DFT results

## TaC (100)/VB2 (10-11)
r2SCAN+rVV10 results
work per unit area to separate the interface into two free surfaces: 2.02 J/m2
minimum distance across the interface d_min: 1.61 Å
work function difference (TaC minus VB2): -1.16 eV